* CoRh [Pmma]: r2SCAN + spin-orbit coupling magnetocrystalline anisotropy K 0.54 MJ/m³, anisotropy energy E_ani 0.084 meV per magnetic atom, magnetocrystalline anisotropy field μ₀H_A 1.0 T, magnetic hardness parameter κ 0.61, upper limit of the energy product 357 kJ/m³, total spin magnetisation (μ₀M_spin) 1.34 T
* cesium rubidium manganese chloride (CsRbMnCl4) [P21/m]: r2SCAN + spin-orbit coupling magnetocrystalline anisotropy K 0.0086 MJ/m³, anisotropy energy E_ani 0.012 meV per magnetic atom